{"compound": "Ti3NaCs2F12", "space_group": "R-3m, no. 166", "method": "r²SCAN+U", "NV (300 K) [cm⁻³]": 5e+20, "E(VB) − E(VB−1) in the spin channel of the valence-band maximum [eV]": 0.14}
{"compound": "NpBa2Cl8", "space_group": "C2/m, no. 12", "method": "r²SCAN+rVV10", "NV (300 K) [cm⁻³]": 1.1e+21, "E(VB) − E(VB−1) in the spin channel of the valence-band maximum [eV]": 0.00, "energy distance to the opposite-spin VBM [eV]": 0.16}
{"compound": "BaFeAs2O8", "space_group": "C2, no. 5", "method": "r²SCAN+U", "NV (300 K) [cm⁻³]": 2.5e+20, "E(VB) − E(VB−1) in the spin channel of the valence-band maximum [eV]": 0.15, "energy distance to the opposite-spin VBM [eV]": 0.03}
{"compound": "UGdH2I4", "space_group": "P-6m2, no. 187", "method": "r²SCAN+rVV10", "NV (300 K) [cm⁻³]": 2.7e+20, "E(VB) − E(VB−1) in the spin channel of the valence-band maximum [eV]": 0.00, "energy distance to the opposite-spin VBM [eV]": 2.21}